Compound  Symmetry  Functional  Result
Mg2PdAu8  C2/m  DFT-r2SCAN  volume of the unit cell (Z = 2) 376.1 Å³
tin carbide  Pmma  DFT-PBEsol  volume of the unit cell (8 atoms) 138.1 Å³; volume per atom 17.27 Å³